DFT results

r²SCAN+rVV10 gives Pnma YCrO3(100) on R-3c LaAlO3(11-20) a work of separation of 3.70 J/m², a shortest distance across of 1.93 Å and an interface dipole of -0.0571 eV. r²SCAN+rVV10 gives monoclinic KHIBr [Pm, #6] an exfoliation energy of 18.7 meV/Å², an exfoliation energy of 102 meV/atom, an exfoliation energy without relaxing the layer of 30.8 meV/Å², a layer step in vacuum level of 1.16 eV and a layer thickness between outermost nuclei of 4.00 Å. r²SCAN+rVV10 gives triclinic C₅H₄LiNO₃S [P1̄, #2] a nearest neighbours (C–H) of 1.08 Å, a nearest neighbours (C–N) of 1.33 Å, a nearest neighbours (C–C) of 1.39 Å, a nearest neighbours (O–S) of 1.45 Å and a nearest neighbours (Li–O) of 1.87 Å. r²SCAN gives hexagonal Mg₄Cu₃ [P6/mmm, #191] (remark: metallic, and in good metals electrons carry most of the heat) a bulk over shear modulus of 1.70, a longitudinal sound speed of 5.50 km/s, a transverse sound speed of 3.16 km/s, a mean sound speed of 3.51 km/s, a Debye temperature of 411 K and a minimum lattice thermal conductivity of 1.0 W/(m K). HSE06 predicts that Sn at a substitutional site (Sn_Ge) in diamond-cubic germanium [Fd3̄m, #227] has a net spin moment (charge 0) of 0 μB. HSE06 predicts that Cu at the Sn position (Cu_Sn) in glassy tin-oxygen (33.3 at.% Sn and 66.7 at.% O) (site-averaged) (remark: this method failed its lab check; a learned potential made the glass) has a transition level above valence band (0/-1) of 1.32 eV, a transition level below conduction band (0/-1) of 0.99 eV, a transition level above valence band (-1/-2) of 1.60 eV, a transition level below conduction band (-1/-2) of 0.71 eV, a transition level above valence band (0/-2) of 1.46 eV and a transition level below conduction band (0/-2) of 0.85 eV. r²SCAN gives monoclinic LaCuMgFeO₆ (0 1 0) [Pc, #7] (outermost layer 2 O, subsurface MgO) a moment within spheres of topmost atoms (Fe) of 2.23 μB and a moment within spheres of topmost atoms (Cu) of 0.45 μB. BEEF-vdW gives monoclinic Ca₅In [C2/m, #12] a theoretical band gap of 0.00 eV. PBEsol gives monoclinic Ni₃AuSn₂Sb [Cm, #8] (+2% (001) biaxial strain) a volume of 17.3 Å³ per atom. r²SCAN+U gives monoclinic Cs₄Cu₃F₁₀ [C2/m, #12] an electrons per atom (filled shells, Cs 5p) of 6.0, a band centre from the valence band top (filled shells, Cs 5p) of -6.00 eV, an electrons per atom (filled shells, Cu 3d) of 9.1, a band centre from the valence band top (filled shells, Cu 3d) of -2.98 eV, an electrons per atom (filled shells, F 2p) of 5.8 and a band centre from the valence band top (filled shells, F 2p) of -2.64 eV. r²SCAN+rVV10 gives monoclinic Tl₃TeCl [C2/m, #12] an electron density of states mass of 0.81 m_e, an effective density of conduction states at 300 K of 1.8e+19 per cm³, a distance to the next conduction band of 0.18 eV, a hole mass of 0.63 m_e, a hole density of states mass of 1.3 m_e and an effective density of valence states at 300 K of 3.5e+19 per cm³. r²SCAN+rVV10 gives a neutral Li-on-Mn antisite in LiZrMn2Se6 [P-3m1] (30-atom cell) a density of states within about 0.4 eV of the Fermi level of 0.315 states/eV per atom, a spin polarisation near the Fermi level of 66.90 %, a net spin moment of the cell of 15.14 μB and a largest spin moment on one atom of 3.772 μB. PBEsol predicts that SiCN2 [Pmn21] (+3% biaxial strain in the (001) plane) has a volume of 9.2 Å³ per atom. r²SCAN+rVV10 shifted to the HSE06 gap gives monoclinic C₈H₁₂N₂NiO₄S₂ [P2₁, #4] an onset of direct absorption at 1 per μm of 5.29 eV, a theoretical onset above band gap of 0.28 eV, an onset of direct absorption at 10 per μm of 6.24 eV, a direct absorption at 589 nm of 0.00 per μm and an efficiency of an ideal solar cell 0.5 μm thick by direct absorption of 0.0 %. HSE06 predicts that K2TlNpO5 [Immm] has a theoretical band gap of 2.75 eV. LDA gives tetragonal CrIr₂ [I4/mmm, #139] a density of states within about 0.4 eV of the Fermi level of 0.963 states/eV per atom. r²SCAN gives orthorhombic TiIrP [Pnma, #62] a states at the Fermi level of 0.20 per eV per atom. r²SCAN gives tetragonal Sr₃LaIn₄ [P4/mmm, #123] a nearest neighbours (La–In) of 3.43 Å and a nearest neighbours (Sr–In) of 3.50 Å. r²SCAN with hybrid band edges gives the a-Si₀.₇La₀.₃O₁.₈₅/GaN interface (remark: a learned potential made the glass) a hole barrier of 1.417 eV. r²SCAN+rVV10 shifted to the HSE06 gap predicts that Ba6Bi2SbAs [P21/c] has a refractive index at long wavelengths of 2.91, an electronic permittivity of 8.49, a refractive index at 589 nm of 3.89, a birefringence at long wavelengths of 0.097, a birefringence at 589 nm of 0.230 and an onset of direct absorption at 1 per μm of 1.27 eV. r²SCAN gives tetragonal Ti₇PtAl₂₄ [P4/mmm, #123] a formation energy of -0.43 eV per atom. r²SCAN predicts that PuPd2Si2 [I4/mmm] has an interband ε2 (0.5 eV) of 92, an interband ε2 (0.75 eV) of 59, an interband ε2 (1 eV) of 36, an interband ε2 (1.25 eV) of 26, an interband ε2 (1.5 eV) of 19 and an interband ε2 (2 eV) of 13. r²SCAN+rVV10 predicts that NiPtTe2 [R3m] has a reflectance (450 nm) of 46 %, a reflectance (550 nm) of 59 %, a reflectance (633 nm) of 66 % and a reflectance (650 nm) of 67 %. HSE06 predicts that a vacancy on the O sublattice (V_O) in tetragonal potassium uranate [I4/mmm, #139] (Wyckoff position 4e at (0, 0, 0.15)) (remark: further charges may be stable) has a transition level above valence band (+2/+1) of 1.85 eV, a transition level below conduction band (+2/+1) of 2.07 eV, a transition level above valence band (+1/0) of 3.07 eV and a transition level below conduction band (+1/0) of 0.85 eV.